We ran r²SCAN+rVV10 with HSE06 band edges on a cubic SrF2(111)/monoclinic HfS3(001) stack and found that its valence band offset ΔEv (positive if lower in HfS3) is -2.75 eV and its conduction band offset ΔEc (positive if lower in HfS3) is 4.38 eV.